Computed values

compound  method  remark  valence offset (film less substrate) [eV]  conduction offset (film less substrate) [eV]  experiment
HfSiO4(101) on a Cu3TaSe4(110) substrate  r2SCAN+rVV10 with HSE06 band edges  -  -2.65  2.24  -
cubic ZnS(110) on a TiS3(10-1) substrate  r2SCAN+rVV10 with HSE06 band edges  -  -0.926  1.39  -
LaBr3(11-20) on a Te2SO7(010) substrate  r2SCAN+rVV10 with HSE06 band edges  -  1.75  1.33  -
Fm-3m RbF(100) on Amm2 BaTiO3(100), fit 2  r2SCAN+rVV10 with HSE06 band edges  -  -2.76  1.47  -
CuRhO2(10-14) on a SiGe(110) substrate  r2SCAN+rVV10 with HSE06 band edges  -  -0.752  0.531  -
Sc2Si2O7(010) on a SnS(100) substrate  r2SCAN+rVV10 with HSE06 band edges  -  -2.89  2.27  -
Cr2O3(0001) on a Na2Te(111) substrate  r2SCAN+rVV10 with HSE06 band edges  -  -1.08  0.742  -
F-43m ZnSe(100) on P-4m2 InGaAs2(001) [zincblende (100)], fit 3  r2SCAN+rVV10 with dielectric-dependent hybrid r2SCAN band edges  not checked against measurements  -0.79  1.37  -
CdTe(110) on a hexagonal CdSe(10-10) substrate  r2SCAN+rVV10 with HSE06 band edges  -  0.46  0.29  -
Sr2ZnN2(001) on a trigonal Si3N4(10-10) substrate  r2SCAN+rVV10 with HSE06 band edges  -  2.48  -2.04  -
ZnO(10-10) on a CaMg2N2(10-11) substrate  r2SCAN+rVV10 with HSE06 band edges  -  -1.49  -2.27  -
I-42m Zr3GeO8(001) on I4/mmm SrO2(001)  r2SCAN+rVV10 with HSE06 band edges  -  -1.76  -0.750  -
YOF(0001) on a TeO3(0001) substrate  r2SCAN+rVV10 with HSE06 band edges  -  2.22  5.74  -
C2/m Zn2V2O7(111) on I41/amd HfSiO4(110)  r2SCAN+rVV10 with HSE06 band edges  -  0.24  -3.60  -
Pnma GeSe(100) on R-3c ScBO3(10-14)  r2SCAN+rVV10 with HSE06 band edges  -  3.45  -1.53  -
CuBr(100) on a GaP(100) substrate, coincidence cell 2  HSE06  not checked against measurements  0.59  0.55  -
P42/nmc HfO2(001) on P-1 HfZrO4(001) [baddeleyite (001)]  r2SCAN+rVV10 with HSE06 band edges  -  -0.457  0.479  -
Cu2O(110) on a Ca2PI(10-14) substrate  r2SCAN+rVV10 with HSE06 band edges  -  -0.07  -0.45  -
P63/mmc CuScO2(10-10) on P-3m1 SnSe2(0001)  r2SCAN+rVV10 with HSE06 band edges  -  0.33  2.71  -
Fm-3m SrSe(100) on P-4m2 AlGaAs2(100) [zincblende (110)]  r2SCAN+rVV10 with HSE06 band edges  -  -0.850  0.340  -
In2S3(001) on a BaSe3(001) substrate  r2SCAN+rVV10 with HSE06 band edges  -  0.30  0.37  -
F-43m CuBr(110) on F-43m GaAs(110)  r2SCAN+rVV10 with HSE06 band edges  not checked against measurements  -0.60  0.28  the interface of GaAs with CuBr: valence band offset 0.85 eV (in size, photoemission), conduction band offset 0.74 eV (in size, photoemission)
Fddd RuAl2(101) on R-3c Al2O3(0001), fit 2  r2SCAN+rVV10 with HSE06 band edges  -  4.17  -3.43  -
GaP(100) on a ZnSiAs2(100) substrate, coincidence cell 2  r2SCAN+rVV10 with HSE06 band edges  not checked against measurements  -0.38  0.14  -
Ca4As2O(001) on a trigonal SiO2(10-11) substrate, coincidence cell 2  r2SCAN+rVV10 with HSE06 band edges  -  5.24  -0.760  -
TiP2S6(110) on a TiO2(110) (P4_2/mnm) substrate  r2SCAN+rVV10 with HSE06 band edges  -  1.18  0.131  -
KCl(100) on a SnF3(100) substrate  r2SCAN+rVV10 with HSE06 band edges  -  -0.0333  2.59  -
BaPdS2(010) on a ZnF2(101) substrate  r2SCAN+rVV10 with HSE06 band edges  -  3.89  -1.06  -
InN(11-20) on an AlSb(110) substrate  r2SCAN+rVV10 with HSE06 band edges  -  -1.10  -1.97  -
OsSb2(110) on a cubic La2O3(110) substrate  r2SCAN+rVV10 with HSE06 band edges  -  1.86  -2.17  -
CdP2(100) on a CaSb2O6(10-12) substrate  r2SCAN+rVV10 with HSE06 band edges  -  3.31  0.626  -
SrZrN2(10-14) on an Y2Ti2O7(110) substrate  r2SCAN+rVV10 with HSE06 band edges  -  2.94  -0.414  -